Calculated properties

Crystal, Space group, Functional, Remark, Result
TiOBr, Pmmn, DFT-PBE, -, cell volume (6 atoms) 125.0 Å³; volume per atom 20.84 Å³
W₂Mo₂S₃Se₅, P3m1, GFN1-xTB (tight binding), -, unit cell volume 221.2 Å³; number of atoms in the cell 12
rock-salt YAs, -, DFT (LDA), -, cell volume V 184.6 Å³; number of atoms in the cell 8
fcc Ca, -, SevenNet-0 (machine-learned potential), -, unit cell volume (4 atoms) 168.7 Å³
CrSe, P6₃/mmc, DFT-PBEsol, not the ground state, conventional cell volume (Z = 2) 67.63 Å³
Ce₂Rh₆P, Fm-3m, DFT-r2SCAN, -, cell volume 594.4 Å³; number of formula units Z 4
PdCl₃, Immm, r2SCAN+rVV10, -, cell volume V (16 atoms) 345.1 Å³
Ta3W5, Im-3m, DFT-r2SCAN, -, conventional cell volume (16 atoms) 264.5 Å³